DFT results

According to r2SCAN, YBiMoO6 [P-31c] has a dNN(Mo–O) of 1.92 Å, a dNN(Y–O) of 2.24 Å and a dNN(Bi–O) of 2.38 Å. According to PBEsol, Ca2Mn2Rh2As3P [No. 5] (remark: doubtful: it relaxed to a cell whose proportions differ from the given one's by over 8%) has a compression modulus of 103 GPa. At the r2SCAN level, Y2ScPt9 [No. 123] shows an absorption cross section per unit volume of a small sphere in water from 400 to 700 nm of 7.9 μm²/μm³ and an absorption cross section per unit volume of a small sphere in water from 700 to 1350 nm of 5.0 μm²/μm³. At the r2SCAN level, Pt3Cu4 [R3m] (+1.5% biaxial strain in the (10-10) plane) shows a V/N of 13.7 Å³/atom.